Calculations on a NiSb/Ge(110) stack with r2SCAN with HSE06 band edges (remark: this method failed its lab check) yield an electron injection barrier of 0.66 eV and a hole injection barrier of -0.01 eV.
Calculations on cubic YP(100) on top of monoclinic SrNb₂O₆(011) with r2SCAN+rVV10 with HSE06 band edges (remark: this method failed a lab check: a barrier's change between two metals on one substrate) yield an electron injection barrier of 0.71 eV and a hole injection barrier of 3.80 eV.
Calculations on hexagonal MoN(101̄1) on top of orthorhombic BaSiN₂(010) with r2SCAN+rVV10 with HSE06 band edges (remark: this method failed a lab check: a barrier's change between two metals on one substrate) yield an electron injection barrier of 1.81 eV and a hole injection barrier of 2.33 eV.
Calculations on TiN(110)/1L-ZrNCl with r2SCAN+rVV10 with HSE06 band edges (remark: the sheet didn't stay whole; this method failed a lab check: a barrier's change between two contacts, against spectra) yield an electron injection barrier of -0.110 eV and a hole injection barrier of 2.99 eV.
With r2SCAN with HSE06 band edges, we obtain for a Lu/InGaP₂(001) stack (remark: this method failed a lab check: a barrier's change between two contacts on one III–V crystal; this method failed a lab check: a barrier's change between two nitrides or other such compounds on Si or Ge) an electron injection barrier of 0.48 eV and a hole injection barrier of 1.25 eV.
With r2SCAN with hybrid band edges, we obtain for the interface between amorphous Si₂Y₂O₇ and 1L-WSe₂ (remark: a learned potential made the glass; this method failed its lab check) a CBM of Si₂Y₂O₇ relative to WSe₂ of 1.952 eV and a VBM of WSe₂ relative to Si₂Y₂O₇ of 3.581 eV.
Calculations on tetragonal MnAl(001) on top of orthorhombic SrBi₂Ta₂O₉(100) with r2SCAN+rVV10 with HSE06 band edges (remark: this method failed a lab check: a barrier's change between two metals on one substrate) yield an electron injection barrier of 0.434 eV and a hole injection barrier of 3.30 eV.
With r2SCAN+rVV10 with HSE06 band edges, we obtain for tetragonal Ta₂Ni(110) on top of orthorhombic Si₂N₂O(010) (remark: this method failed a lab check: a barrier's change between two metals on one substrate) an electron injection barrier of 4.04 eV and a hole injection barrier of 2.61 eV.
Calculations on cubic TiN(100) on top of orthorhombic CsO(011) with r2SCAN+rVV10 with HSE06 band edges (remark: this method failed a lab check: a barrier's change between two metals on one substrate) yield an electron injection barrier of 2.43 eV and a hole injection barrier of 0.794 eV.
Calculations on an Ag₃Sb/AlN(0001) stack with r2SCAN with HSE06 band edges (remark: this method failed its lab check) yield an electron injection barrier of 2.09 eV and a hole injection barrier of 3.52 eV.
Calculations on Fm-3m Pt(100) on P42/nmc HgI2(001) with r2SCAN+rVV10 with HSE06 band edges (remark: this method failed a lab check: a barrier's change between two metals on one substrate) yield an electron injection barrier of 0.0232 eV and a hole injection barrier of 1.75 eV.
Calculations on Fm-3m Pd(111) on P3121 Se(10-10) with r2SCAN+rVV10 with HSE06 band edges (remark: this method failed a lab check: a barrier's change between two metals on one substrate) yield an electron injection barrier of 1.01 eV and a hole injection barrier of 0.56 eV.
With r2SCAN+rVV10 with HSE06 band edges, we obtain for Ag(110)/1L-WSSe (S side down) (remark: this method failed a lab check: a barrier's change between two contacts, against spectra) an electron injection barrier of 0.296 eV and a hole injection barrier of 1.63 eV.
With r2SCAN+rVV10 with HSE06 band edges, we obtain for tetragonal TiAl(101) on top of hexagonal MoS₂(0001) (remark: this method failed a lab check: a barrier's change between two metals on one substrate) an electron injection barrier of 0.611 eV and a hole injection barrier of 0.835 eV.
With r2SCAN+rVV10 with HSE06 band edges, we obtain for the Cr(110)/SrO-terminated cubic perovskite-type SrTiO₃(001) interface an electron injection barrier of 0.321 eV.
With r2SCAN+rVV10 with HSE06 band edges, we obtain for tetragonal TiAl₃(101) on top of trigonal CaSb₂O₆(101̄1), lattice match 3 (remark: this method failed a lab check: a barrier's change between two metals on one substrate) an electron injection barrier of 0.229 eV and a hole injection barrier of 4.58 eV.